Task: estimate the r2SCAN+D4 result for SbI3Br2Cl6 [P-1].
Answer: net moment 0.00 μB/formula unit

Q: What does BLYP give for CaCoSb2 [P4/nmm] (remark: another spin order may be lower)?
A: The net moment is 0.57 μB/formula unit.

Task: estimate the GGA-PBE result for RuCo4Cu [C2/m] (remark: another spin order may be lower).
Answer: net moment 6.12 μB/formula unit

Q: What does r2SCAN+D4 give for NiAs-type ZrTe [P63/mmc]?
A: The net moment is 0.00 μB/formula unit.

Q: What does r²SCAN give for CaRh2O4 [Pmmn]?
A: The net moment is 0.00 μB/formula unit.

Task: estimate the r²SCAN result for Y5CoPd4 [P4/mmm] (remark: another spin order may be lower).
Answer: net moment 0.77 μB/formula unit

Q: What does r²SCAN give for FeRuTe4 [P21/c]?
A: The net moment is 0.00 μB/formula unit.

Q: What does r²SCAN give for Li2MnScO4 [P-1]?
A: The net moment is 0.00 μB/formula unit.